compound  symmetry  system  theory  remark  computed band gap [eV]  experiment
rhombohedral lanthanum neodymium nitride (LaNdN2)  R-3m  -  HSE06  4f levels left out  0.77  -
bartelkeite (PbFeGe3O7(OH)2·H2O)  -  -  HSE06  -  3.17  -
tetragonal BaO2  I4/mmm  -  HSE06  -  3.84  -
Na2ZnMn2O6  C2/m  -  HSE06  -  3.41  -
tetragonal titanium iridium bismuth antimonide (Ti2Ir2BiSb)  P-4m2  lattice parameters set to Hf2Ir2BiSb values  B3PW91  -  1.80  -
monoclinic BaAs2Cl8  C2/m  -  TASK  -  3.86  -
CaZn3V4O12  P-1  -  HSE06  -  2.09  -
Rb3CeSc2Se6  C2/m  -  r2SCAN+rVV10  -  0.60  -
cubic Mo3Mg intermetallic  Pm-3n  lattice parameters set to Mo3Zn values  LDA  -  0.00  -
monoclinic Ag3TcI2Cl6  C2/m  -  HSE06  -  0.00  -
trigonal cesium lithium zinc oxide (CsLiZnO2)  P3m1  -  B1WC  -  3.21  -
tetragonal sodium zinc tin selenide (Na2ZnSnSe4)  I-42m  I-42m ordered phase, 33% dissimilar pairs  SOGGA  -  0.35  -
LaCu3Se3  R-3  -  HSE06  -  1.81  -
Na3La2PuSe6  C2/m  -  HSE06  -  2.33  -
tetragonal Ga3NAs2  I-4m2  biaxial ε∥ = +1.5%, (001) plane  MS-PBEl  -  0.00  -
hexagonal titanium oxide (TiO2)  P63/mmc  -  v2-sregTM  -  3.60  TiO2 (phase not stated): band gap = 3.2 eV